First-principles data

[r2SCAN] orthorhombic Ga2 Pd1 Sr1 in Cmcm, No. 63: calculated energy band gap = 0.0 eV
[PBEsol] orthorhombic As3 Bi1 In4 in Amm2, No. 38 (remark: without LO-TO splitting): highest Γ-point phonon frequency = 208 cm^-1
[r2SCAN] rhombohedral F6 Hf1 Mg1 in R-3, No. 148: magnitude of the Hf quadrupole coupling constant = 27.5 MHz, highest Hf NQR frequency = 5.90 MHz, principal EFG component Vzz at the F site = 5.79 ×10²¹ V/m², η of the EFG at F = 0.05
[r2SCAN] hexagonal Cs1 Se4 Tl1 Y2(11-20) slab in P-6m2, No. 187, thickness t = 4.1 Å: surface IP = 5.4 eV
[r²SCAN+rVV10] tetragonal Br1 Cs2 I5 Sn1 in I4mm, No. 107: heat of formation = -1.1 eV atom⁻¹
[PBEsol] tetragonal Fe1 Ta5(110) slab in P4/mmm, No. 123, thickness t = 4.5 Å: work function = 4.5 eV
[r2SCAN] Lu3O4F in C2/c: rigidity modulus = 63 GPa, Young's modulus E = 160 GPa
[HSE06] cubic Ca7 Ce8 H48 Re8 Sr1 in F-43m, No. 216: calculated energy band gap = 2.5 eV